DFT results

LiPr2(CN2)2F3 (C2/c)
functional: r²SCAN+rVV10
unit cell volume: 583.7 Å³
number of atoms in the cell: 48
volume per atom: 12.16 Å³

NbC₂ (niobium carbide) (P6₃/mmc, hexagonal)
functional: r²SCAN
unit cell volume (12 atoms): 110.8 Å³

CoPd₇Si₈ (cobalt palladium silicide) (P-1, triclinic)
functional: r²SCAN
unit cell volume (Z = 2): 458.9 Å³

HgPb₂Sn₂Te₅ (mercury lead tin telluride) (Imm2, orthorhombic)
functional: LDA
unit cell volume: 605.0 Å³
number of atoms in the cell: 20

Rb₂SrSn₂S₄ (rubidium strontium tin sulfide) (C2/m, monoclinic)
functional: HSE06
unit cell volume: 557.9 Å³
number of formula units Z: 2

Ti₂GaO (titanium gallium oxide) (R3m, rhombohedral)
functional: r²SCAN+D3(BJ)-ATM
unit cell volume (hexagonal axes, 12 atoms): 151.2 Å³

AgSnF₇ (silver tin fluoride) (P-1, triclinic)
functional: rev-vdW-DF2
unit cell volume: 132.0 Å³
number of formula units Z: 1
volume per atom: 14.67 Å³

CdHgZn₂S₄ (cadmium mercury zinc sulfide) (Cm, monoclinic)
functional: vdW-DF
unit cell volume (16 atoms): 399.7 Å³